Y2Pd3P [Fmmm] / r2SCAN / conventional cell volume: 941.3 Å³ / number of atoms in the cell: 48
cubic NaBa2O6Br [Fm-3m] / PBEsol / conventional cell volume (Z = 4): 541.8 Å³ / volume per atom: 13.55 Å³
orthorhombic ZrCoP [Pnma] / r2SCAN / conventional cell volume (12 atoms): 165.5 Å³
Rh7Au [Fm-3m] / PET-OMat-S (machine-learned potential) / conventional cell volume (32 atoms): 464.3 Å³
tetragonal Ti8Ni [I4/mmm] / PBEsol / conventional cell volume: 281.3 Å³ / number of formula units Z: 2
ThSiSeS3 [C2] / r2SCAN / conventional cell volume (24 atoms): 599.3 Å³
monoclinic OsO4 [C2/c] / PET-OMAD-S+D3(BJ) (machine-learned potential) / conventional cell volume: 308.3 Å³ / number of atoms in the cell: 20
rhombohedral Hf3Te4 [R-3m] / rev-vdW-DF2 / conventional cell volume (hexagonal axes, 21 atoms): 553.6 Å³
fluorite-type PtSn2 [Fm-3m] / r2SCAN / conventional cell volume (12 atoms): 272.2 Å³ / volume per atom: 22.68 Å³
monoclinic YSi2 [C2/m] / r2SCAN / conventional cell volume (12 atoms): 237.6 Å³
Ba2TiMoO6 [I4/mmm] / r2SCAN+U / conventional cell volume: 264.0 Å³ / number of formula units Z: 2
rhombohedral Sb2SeS2 [R-3m] / HSE06+D3 / conventional cell volume (hexagonal axes): 357.8 Å³ / number of atoms in the cell: 15
hexagonal LaNi2Ga [P63/mmc] / r2SCAN / conventional cell volume: 145.9 Å³ / number of formula units Z: 2
rhombohedral PdAu3H [R-3m] / r2SCAN / conventional cell volume (hexagonal axes): 429.0 Å³ / number of formula units Z: 6 / volume per atom: 14.30 Å³
Mg2AlNbS6 [R3] / PBE / conventional cell volume (hexagonal axes, Z = 3): 612.1 Å³
monoclinic NaSr2LaSe4 [P2/m] / r2SCAN / conventional cell volume (8 atoms): 236.7 Å³
cubic MgPo [F-43m] / r2SCAN / conventional cell volume (Z = 4): 295.0 Å³
hexagonal Cd3BiPAs2 [P-6m2] / r2SCAN / conventional cell volume: 213.0 Å³ / number of atoms in the cell: 7
monoclinic Ge2TiF8 [C2/m] / rVV10 / conventional cell volume (22 atoms): 321.7 Å³
RhHfO2(BO3) [P-421m] / r2SCAN / conventional cell volume (16 atoms): 191.8 Å³ / volume per atom: 11.99 Å³
triclinic HfZr3Se8 [P1] / SevenNet-l3i5 (machine-learned potential) / conventional cell volume: 280.8 Å³ / number of formula units Z: 1 / volume per atom: 23.40 Å³
CeRhIn5 [P4/mmm] / r2SCANh / conventional cell volume: 165.0 Å³ / number of formula units Z: 1 / volume per atom: 23.57 Å³
rhombohedral HfZrC2 [R-3m] / PBEsol / conventional cell volume (hexagonal axes): 149.9 Å³ / number of formula units Z: 3
triclinic Cu8Ti15SiO40 [P1] / HSE06 / conventional cell volume (64 atoms): 667.5 Å³